At the revPBE level, L12 scandium trialuminide (-4.5% biaxial (110) strain at constant perpendicular cell length) shows a N(E) within ~0.2 eV of E_F of 0.311 states/eV per atom, an average Fermi velocity of 7.231 10⁵ m/s, an energy relative to the unstrained structure of 52.63 meV/atom and a half-trace of the in-plane stress tensor (compression negative) of -12.01 GPa.
According to PBEsol, B2 MgAg has a N(E) within ~0.2 eV of E_F of 0.280 states/eV per atom, an average Fermi velocity of 12.71 10⁵ m/s, a direction-averaged Drude plasma frequency of 8.519 eV and a ρ_0λ averaged over transport directions of 9.082 10⁻¹⁶ Ω m².
According to PBE, LaNi₂B₂C (lanthanum nickel borocarbide) (I4/mmm) has a N(E) within ~0.2 eV of E_F of 0.388 states/eV per atom.
According to PBEsol, the (100) facet of YCu₂Ge₂ (I4/mmm) (8.0 Å thin film) has a N(E) within ~0.2 eV of E_F of 0.496 states/eV per atom.